Simulation summary

Within DFT (r2SCAN), HfZrC (#12) is found to have a shear elastic modulus of 62 GPa and an E-modulus of 162 GPa.
Within r²SCAN+U shifted to the HSE06 gap, BaFe3(PO4)3 (Imma) is found to have a calculated onset energy in excess of the band gap E<sub>g</sub> of 1.40 eV, an E<sub>onset</sub> (direct absorption, α = 10/μm) of 2.78 eV, a direct absorption coefficient at 589 nm of 0.00 per μm and an ideal PCE at 0.5 μm absorber thickness (direct transitions only) of 3.9 %.
FeMgCa₂Si₄O₁₂ (C2, monoclinic) was studied in r²SCAN+U, where its electron effective mass m* equals 10.00 m_0.
Within BLYP, Ba<sub>4</sub>Ge<sub>3</sub>S<sub>9</sub>Cl<sub>2</sub> (#173) is found to have an E<sub>form</sub> of -1.45 eV/atom.
PbSn<sub>2</sub>As<sub>2</sub> (01-18) (#166) was studied in r²SCAN+rVV10, where its surface energy γ equals 0.51 J/m^2.
K<sub>2</sub>CoF<sub>4</sub> (#12) was studied in r²SCAN+U shifted to the HSE06 gap, where its n(0) equals 1.45, its electronic dielectric constant equals 2.11, its real refractive index (589 nm) equals 1.46, its long-wavelength birefringence equals 0.003, its Δn at 589 nm equals 0.003 and its Abbe's number equals 81.
Ca<sub>2</sub>SnO<sub>4</sub> (#55) ((010) plane strained biaxially by +3%) was studied in rigid-ion Morse (force field), where its ΔE vs. the undeformed cell equals 15.16 meV/atom and its average in-plane stress (tensile positive) equals 5.961 GPa.
Within r²SCAN with HSE06 band edges, beryllium at the boron position (Be<sub>B</sub>) in BaHf(BO<sub>3</sub>)<sub>2</sub> (#167) (growth conditions most conducive to defect formation) (remark: further charges may be stable) is found to have a formation energy at the VBM for charge state +2 of 1.18 eV, a formation energy at the VBM for charge state +1 of 1.67 eV, a formation energy at the VBM for charge state 0 of 2.07 eV and a formation energy at the VBM for charge state -1 of 3.42 eV.
RuGe<sub>2</sub> (#58) was studied in PBEsol+DMFT, where its largest local d moment surviving at long times in the paramagnet equals 0.060 μB, its instantaneous d-shell moment (maximum over sites) equals 1.440 μB and its quasiparticle mass renormalization equals 1.145.
BaMg<sub>3</sub>Sn<sub>2</sub> (#12) was studied in DFT (r2SCAN), where its V/N equals 28.9 Å^3/atom.
SrCuMnS<sub>3</sub> (#11) was studied in DFT (r2SCAN), where its magnetic moment equals 0.00 Bohr magnetons per atom.
CaRh2In (P4/mmm) was studied in DFT (r2SCAN), where its absorption cross section per unit volume of a small sphere in water from 400 to 700 nm equals 22 μm²/μm³ and its absorption cross section per unit volume of a small sphere in water from 700 to 1350 nm equals 6.3 μm²/μm³.
Within DFT (r2SCAN), Y<sub>2</sub>MgIr<sub>4</sub>Ge<sub>3</sub> (#115) is found to have a g(E<sub>F</sub>) of 0.50 per eV per atom.
a-Cu<sub>0.38</sub>Pt<sub>0.29</sub>Y<sub>0.21</sub>Zr<sub>0.12</sub> was studied in DFT (r2SCAN) (remark: a learned potential made the glass), where its density equals 10.246 g/cm3 and its per-atom formation energy equals -0.634 eV/atom.
Zr<sub>3</sub>V<sub>3</sub>C (#227) was studied in DFT (r2SCAN), where its d ln M/d ln V equals 5.94 and its bulk modulus equals 123 GPa.
Within r²SCAN+rVV10, BaVTe₃ (Cmc2₁, no. 36) is found to have a magnitude of the V quadrupole coupling constant of 1.62 MHz and a maximum vanadium nuclear quadrupole resonance (NQR) frequency of 0.340 MHz.